Calculated properties

Within PBEsol, Cu2InAlTe4 [I-42m] is found to have an elastic stiffness constant C13 of 44.82 GPa, an elastic stiffness constant C33 of 75.24 GPa, an elastic stiffness constant C44 of 31.08 GPa, a polycrystalline Poisson's ratio ν (Hill average) of 0.315, a longitudinal sound velocity v_l (polycrystalline) of 3.851 km/s and a transverse acoustic velocity v_T in polycrystalline form of 2.001 km/s.
Within r²SCAN, CrFe2Ni9 [P4/mmm] is found to have an elastic stiffness constant C13 of 154.7 GPa, an elastic stiffness constant C33 of 284.5 GPa, an elastic stiffness constant C44 of 149.6 GPa, a max. atomic spin moment m_s of 3.208 μ_B, a polycrystalline Poisson's ratio ν (Hill average) of 0.275 and a longitudinal sound velocity v_l (polycrystalline) of 6.211 km/s.
Within PBEsol, GaNi₂Y [R3̄m, rhombohedral] is found to have an elastic stiffness constant C13 of 60.41 GPa, an elastic stiffness constant C33 of 121.8 GPa, an elastic stiffness constant C44 of 32.66 GPa, an orientationally averaged unscreened plasma frequency of 5.609 eV, an in-plane Drude plasma frequency of 6.283 eV and a Drude plasma frequency for light polarized along c of 3.926 eV.
Within r²SCAN, Al₂Ga₂InSb₅ [I4̄m2, tetragonal] is found to have an elastic stiffness constant C13 of 38.33 GPa, an elastic stiffness constant C33 of 81.21 GPa, an elastic stiffness constant C44 of 38.19 GPa, a polycrystalline Poisson's ratio ν (Hill average) of 0.257, a hardness (Vickers, empirical estimate) of 4.613 GPa and a longitudinal sound velocity v_l (polycrystalline) of 4.310 km/s.
Within PBEsol, AlCdAsTe [R3m, rhombohedral] is found to have an elastic stiffness constant C13 of 34.10 GPa, an elastic stiffness constant C33 of 106.1 GPa, an elastic stiffness constant C44 of 20.15 GPa, a polycrystalline Poisson's ratio ν (Hill average) of 0.309, a longitudinal sound velocity v_l (polycrystalline) of 4.080 km/s and a transverse acoustic velocity v_T in polycrystalline form of 2.145 km/s.
SnZnSe [P3m1, trigonal] was studied in HSE06, where its elastic stiffness constant C13 equals 41.44 GPa, its elastic stiffness constant C33 equals 84.56 GPa, its elastic stiffness constant C44 equals 25.71 GPa, its polycrystalline Poisson's ratio ν (Hill average) equals 0.306, its longitudinal sound velocity v_l (polycrystalline) equals 3.571 km/s and its transverse acoustic velocity v_T in polycrystalline form equals 1.889 km/s.
CdAt₂ [I4̄2d, tetragonal] was studied in PBEsol, where its elastic stiffness constant C13 equals 8.42 GPa, its elastic stiffness constant C33 equals 14.60 GPa, its elastic stiffness constant C44 equals 8.00 GPa, its polycrystalline Poisson's ratio ν (Hill average) equals 0.272, its longitudinal sound velocity v_l (polycrystalline) equals 1.532 km/s and its transverse acoustic velocity v_T in polycrystalline form equals 0.857 km/s.
Ga2Al3P2As3 [R3m] was studied in PBEsol, where its elastic stiffness constant C13 equals 38.89 GPa, its elastic stiffness constant C33 equals 152.6 GPa, its elastic stiffness constant C44 equals 38.37 GPa, its polycrystalline Poisson's ratio ν (Hill average) equals 0.260, its hardness (Vickers, empirical estimate) equals 6.603 GPa and its longitudinal sound velocity v_l (polycrystalline) equals 5.908 km/s.
LiNaRb₂S₂ [P4̄m2, tetragonal] was studied in PBEsol, where its elastic stiffness constant C13 equals 19.13 GPa, its elastic stiffness constant C33 equals 38.56 GPa, its elastic stiffness constant C44 equals 11.52 GPa, its polycrystalline Poisson's ratio ν (Hill average) equals 0.281, its longitudinal sound velocity v_l (polycrystalline) equals 3.888 km/s and its transverse acoustic velocity v_T in polycrystalline form equals 2.146 km/s.
BiGaPt₂Hf₂ [I4̄2d, tetragonal] was studied in PBEsol, where its elastic stiffness constant C13 equals 111.0 GPa, its elastic stiffness constant C33 equals 205.4 GPa, its elastic stiffness constant C44 equals 68.15 GPa, its polycrystalline Poisson's ratio ν (Hill average) equals 0.320, its longitudinal sound velocity v_l (polycrystalline) equals 4.013 km/s and its transverse acoustic velocity v_T in polycrystalline form equals 2.067 km/s.
Ga₂AgZr [P4/mmm, tetragonal] was studied in PBEsol, where its elastic stiffness constant C13 equals 88.14 GPa, its elastic stiffness constant C33 equals 178.8 GPa, its elastic stiffness constant C44 equals 68.49 GPa, its polycrystalline Poisson's ratio ν (Hill average) equals 0.290, its longitudinal sound velocity v_l (polycrystalline) equals 4.865 km/s and its transverse acoustic velocity v_T in polycrystalline form equals 2.648 km/s.
Within PBEsol, AlGaPdLa [R3m, rhombohedral] is found to have an elastic stiffness constant C13 of 50.52 GPa, an elastic stiffness constant C33 of 110.3 GPa, an elastic stiffness constant C44 of 44.05 GPa, an orientationally averaged unscreened plasma frequency of 4.064 eV, an in-plane Drude plasma frequency of 4.658 eV and a Drude plasma frequency for light polarized along c of 2.480 eV.